According to r2SCAN+SOC, TiCrGaO₆ in P4₂nm has an orbital moment per Cr atom (M ∥ c) of -0.019 μB and a μ_orb of Cr (spins ∥ a) of -0.018 μB. At the r2SCAN+SOC level, Co₃FeY₂ in P6₃/mmc shows an orbital moment per Co atom (M ∥ c) of 0.100 μB and a μ_orb of Co (spins ∥ a) of 0.097 μB. According to r2SCAN+SOC, Cs2RuBr5Cl in I4mm has an orbital moment per Ru atom (M ∥ c) of 0.016 μB, an orbital moment per Cl atom (M ∥ c) of 0.000 μB, a μ_orb of Ru (spins ∥ a) of 0.179 μB and a μ_orb of Cl (spins ∥ a) of 0.002 μB. At the r2SCAN+SOC level, AlFeIr₂ in P4/mmm shows a μ_orb of Al (spins ∥ a) of -0.003 μB. According to r2SCAN+SOC, IrRhFeMg in F-43m has a μ_orb of Mg (spins ∥ a) of 0.003 μB, a μ_orb of Fe (spins ∥ a) of 0.073 μB, a μ_orb of Rh (spins ∥ a) of 0.022 μB and a μ_orb of Ir (spins ∥ a) of 0.043 μB. At the r2SCAN+SOC level, Cr₃InTe₃ in P6₃/m shows a μ_orb of Te (spins ∥ a) of -0.001 μB. According to r2SCAN+SOC, Ti2TaFe3 in P4/mmm has an orbital moment per Ti atom (M ∥ c) of -0.009 μB. At the r2SCAN+SOC level, Au₃Fe in P4/mmm shows an orbital moment per Fe atom (M ∥ c) of 0.032 μB and a μ_orb of Fe (spins ∥ a) of 0.006 μB. At the r2SCAN+SOC level, La12Co6Te in Im-3 shows a μ_orb of La (spins ∥ a) of -0.004 μB, a μ_orb of Co (spins ∥ a) of 0.037 μB, an orbital moment per La atom (M ∥ c) of -0.002 μB and an orbital moment per Co atom (M ∥ c) of 0.041 μB. At the r2SCAN+SOC level, Zr3Co2In2 in Cmmm shows an orbital magnetic moment of cobalt with spins along the b axis of 0.049 μB. According to r2SCAN+SOC, RhNi₂Co in Pmm2 has an orbital moment per Co atom (M ∥ c) of 0.082 μB and an orbital magnetic moment of cobalt with spins along the b axis of 0.082 μB. At the r2SCAN+SOC level, Rh2HfIn in Fm-3m shows a μ_orb of Rh (spins ∥ a) of 0.010 μB. According to r2SCAN+SOC, CuCo₄Hf in F-43m has a μ_orb of Hf (spins ∥ a) of -0.025 μB, a μ_orb of Co (spins ∥ a) of 0.088 μB and a μ_orb of Cu (spins ∥ a) of 0.005 μB. According to r2SCAN+SOC, Cu₂Rh₂Ni₅ in C2/m has an orbital magnetic moment of copper with spins along the b axis of 0.002 μB. According to r2SCAN+SOC, AgCoSrGe in P4/nmm has a μ_orb of Co (spins ∥ [1 −1 0]) of 0.073 μB and an orbital moment per Co atom (M ∥ c) of 0.057 μB. At the r2SCAN+SOC level, Zn₃V in R-3m shows a μ_orb of V (spins ∥ [110]) of -0.020 μB. At the r2SCAN+SOC level, In₂Ir₃V in P4/mmm shows an orbital moment per V atom (M ∥ c) of 0.063 μB and a μ_orb of V (spins ∥ a) of 0.034 μB. At the r2SCAN+SOC level, FeCrV₂ in P4/mmm shows an orbital moment per V atom (M ∥ c) of -0.021 μB and a μ_orb of V (spins ∥ a) of -0.022 μB. At the r2SCAN+SOC level, CrTaHf in Imma shows an orbital moment per Cr atom (M ∥ c) of -0.081 μB. According to r2SCAN+SOC, NiAgS₂ in R-3m has an orbital moment per Ni atom (M ∥ c) of 0.037 μB, an orbital moment per S atom (M ∥ c) of -0.002 μB, a μ_orb of Ni (spins ∥ a) of 0.038 μB and a μ_orb of S (spins ∥ a) of 0.000 μB. According to r2SCAN+SOC, CoFeV₂ in P4/mmm has an orbital moment per V atom (M ∥ c) of -0.008 μB, an orbital moment per Co atom (M ∥ c) of 0.041 μB, a μ_orb of V (spins ∥ a) of -0.008 μB and a μ_orb of Co (spins ∥ a) of 0.039 μB. According to r2SCAN+SOC, Co3Ge in Pm-3m has a μ_orb of Co (spins ∥ a) of 0.062 μB. According to r2SCAN+SOC, PtNi₁₄Cr in P4/mmm has an orbital moment per Pt atom (M ∥ c) of 0.084 μB and a μ_orb of Pt (spins ∥ a) of 0.104 μB. At the r2SCAN+SOC level, TiNbFeCo in F-43m shows a μ_orb of Ti (spins ∥ a) of -0.018 μB, a μ_orb of Nb (spins ∥ a) of 0.005 μB, a μ_orb of Fe (spins ∥ a) of 0.020 μB and a μ_orb of Co (spins ∥ a) of 0.049 μB.